Calculated properties

compound & symmetry & system & functional & remark & formation enthalpy [eV] \\
\hline
RuAgO3 & Pmmm & neutral Ag vacancy, 30-atom cell, from the pure elements & DFT (PBEsol) & - & 0.22 \\
Al₃Zr₃C₅ & P6₃/mmc & v_Al[0] center, 4f position, fractional coordinates 1/3, 2/3, 0.18, aluminum-rich environment & r2SCAN meta-GGA & - & 3.13 \\
Ru₆ScP₄ & P6̄m2 & v_P[0] center (6-fold site), 33 atoms per supercell, pure elements as reference & HSE06 hybrid DFT & doubtful: it includes the strain energy of another functional's geometry & 5.26 \\
geikielite (TiMgO₃) & - & v_Ti[0] center, μ_Ti at the Ti-rich limit & r2SCAN meta-GGA & - & 14.10 \\
RuNiLaGe₂ & I4̄m2 & Ge_Ni[0] center, 25 atoms per supercell, pure elements as reference & PET-OMat-S (machine-learned potential) & - & 1.47 \\
SnGaCuSe₄ & I4̄ & Cu_Ga[0] center, 35 atoms per supercell, pure elements as reference & HSE06 hybrid DFT & doubtful: it includes the strain energy of another functional's geometry & 2.73 \\
ZnAg₁₁Ca & P1̄ & Zn_Ag[0] center (next to 12 Ag, 1 Ca and 1 Zn), 26 atoms per supercell, pure elements as reference & r²SCAN+D4 & doubtful: it includes the strain energy of another functional's geometry & 0.12 \\
InPd₂ & C2/m & v_Pd[0] center (next to 6 In and 6 Pd), supercell size: 36 atoms, chemical potential limit: Pd-rich & r²SCAN+D3(BJ) & doubtful: it includes the strain energy of another functional's geometry & 1.60 \\
AlZn₂Sr₄Si₅ & P6̄m2 & Srᵢ[0] center, 36 atoms per supercell, pure elements as reference & r²SCAN+D4 & - & 2.48 \\
ZnSr₂Ba & P4mm & Ba_Sr[0] center (12-fold site), 32 atoms per supercell, pure elements as reference & r2SCAN meta-GGA & - & 0.07 \\
Cu₂AgMg & I4̄m2 & Cu_Ag[0] center, 32 atoms per supercell, pure elements as reference & vdW-DF3-opt1 & doubtful: it includes the strain energy of another functional's geometry & 0.10 \\
ZnBa₃ON₂ & P4/mmm & v_N[0] center, μ_N at the N-rich limit & r2SCAN meta-GGA & - & 1.12 \\
In4AlPSb4 & R3m & neutral P-on-In antisite (site 2 of 4), 30-atom cell, from the pure elements & r2SCAN meta-GGA & - & 2.61 \\
AlZnTi₂ & P4/mmm & Ti_Zn[0] center, 32 atoms per supercell, pure elements as reference & r²SCAN+D3(BJ)-ATM & - & 1.01 \\
Ga₂CoZr & Cmcm & Nᵢ[0] center, 32 atoms per supercell, pure elements as reference & PET-OMat-S (machine-learned potential) & - & 0.02 \\
PbBi2SnO6 & R-3 & neutral Sn-on-Bi antisite, 40-atom cell, from the pure elements & r²SCAN+D3(BJ) & doubtful: it includes the strain energy of another functional's geometry & 0.21 \\